Computed values

Mn2FeCuN (P4/mmm)
functional: r2SCAN
per-atom electron population of the occupied Mn(3d) states: 5.6
manganese 3d band centre (filled states only, Fermi level at zero): -2.77 eV
per-atom electron population of the occupied Fe(3d) states: 6.6
iron 3d band centre (filled states only, Fermi level at zero): -2.68 eV
per-atom electron population of the occupied Cu(3d) states: 9.7
copper 3d band centre (filled states only, Fermi level at zero): -3.04 eV

GdMnO3 (Pnma)
functional: r2SCAN+U+rVV10
formation energy: -3.00 eV atom⁻¹

Ti5O9 (P1)
functional: r2SCAN+U
fractional change in magnetic moment per fractional change in volume: -0.01
incompressibility K: 189 GPa

Ta2NbMo (F-43m)
functional: r2SCAN
volume: 17.3 Å^3/atom

monoclinic digallium triselenide
functional: r2SCAN
temperature derivative of the valence band maximum energy at 300 K without thermal expansion: 0.28 meV/K
ZPR_v at fixed lattice constants: 46 meV
valence band edge shift at 300 K (fixed lattice): 108 meV

WTiSi2 (P21/m)
functional: PBEsol
softest optical mode frequency at q = 0 (negative if unstable): 123.2 cm-1
EPC constant λ: 0.541
electron mean free path at 300 K: 3.280 nm

Hf2V3W (R-3m)
functional: r2SCAN
spectral reflectance R(λ) at 450 nm: 62 %
spectral reflectance R(λ) at 550 nm: 63 %
spectral reflectance R(λ) at 633 nm: 58 %
spectral reflectance R(λ) at 650 nm: 57 %

Hf2TcRu (Fm-3m)
functional: r2SCAN
unscreened Drude plasma energy: 6.24 eV
lowest plasmon energy: 11.97 eV
α_s (opaque sample): 46 %
visible light transmission (VLT) through a 10 nm film: 19 %
average imaginary part of the interband relative permittivity (800–2500 nm): 8.4

BaPdZrS3 (P21/m)
functional: r2SCAN
volume: 22.4 Å^3/atom

fcc Cu(111)/orthorhombic CsPbBr3(010)
functional: r2SCAN+rVV10
shortest interatomic distance across the interface: 2.55 Å
interfacial dipole energy: 0.0182 eV

CdAs2 (I4122), (100) surface
functional: r2SCAN
specific surface energy: 0.54 J m⁻²

Ni3Sb (I4/mmm), (100) slab, film thickness 3.7 Å
functional: PBEsol+DMFT
highest long-lived on-site d-electron moment in the paramagnetic (PM) phase: 0.320 Bohr magnetons
max. d-shell μ_inst: 1.005 Bohr magnetons
mass enhancement factor: 2.120

KBaOsO4 (I4mm)
functional: HSE06
calculated VBM–CBM gap: 2.12 eV

KNb3O8 (potassium triniobate) (Cmcm)
functional: r2SCAN
m_h* along a: 3.2 m_0
m*_h,∥c: 7.6 m_0

beta-KCeF4
functional: r2SCAN+U
C11: 102 GPa
C12: 49.3 GPa
C13: 45.6 GPa
C22: 129 GPa
C23: 35.9 GPa
C33: 76.9 GPa

Ca2AuN (Cmcm), neutral nitrogen vacancy, N-rich limit
functional: r2SCAN
defect formation energy (no ionic relaxation): 2.39 eV

Li3Al(BO3)2 (P-1)
functional: r2SCAN
calculated minimum direct band gap: 5.95 eV

ZrMo2C (P63/mmc)
functional: PBEsol+DMFT
calculated VBM–CBM gap: 0.00 eV

Ba2TiS4 (P21/m), chromium replacing titanium
functional: r2SCAN+rVV10 with HSE06 band edges
(-1/-2) double acceptor level above the valence band: 3.12 eV
(-1/-2) double acceptor level below the conduction band: 0.18 eV

C4H4CuN2O4Re (P21/c)
functional: r2SCAN+rVV10
in-plane conduction-band effective mass: 2.0 m_0
conduction-band density-of-states effective mass: 2.2 m_0
CB effective density of states at 300 K: 8.4e+19 cm^-3
energy separation to the next conduction band: 0.00 eV
hole effective mass: 6.2 m_0
in-plane m_h*: 4.3 m_0

Y2IrPtGa4 (Amm2)
functional: r2SCAN
real part of the dielectric constant at a wavelength of 633 nm: 0.54
optical dielectric constant (imaginary part, 633 nm): 22

Ca2PdAl (R3m)
functional: r2SCAN+rVV10
Pd-site V_zz: 3.69 ×10²¹ V/m²
Pd quadrupolar asymmetry parameter η_Q: 0.00
Pd quadrupolar coupling constant C_Q (absolute value): 58.9 MHz
Pd NQR frequency ν_NQR (highest line): 17.7 MHz
Al-site V_zz: 3.10 ×10²¹ V/m²
Al quadrupolar asymmetry parameter η_Q: 0.00

Mn3Cr2Ge3O12 garnet
functional: r2SCAN+U
bulk-to-shear modulus ratio: 2.22
compressional wave velocity: 6.84 km s⁻¹
shear sound velocity: 3.63 km s⁻¹
Debye sound velocity v_D: 4.05 km s⁻¹
T_D: 544 K
κ_ph,min: 1.6 W m-1 K-1

Ce2PtIn8 (P4/mmm)
functional: r2SCAN
formation energy: -0.59 eV atom⁻¹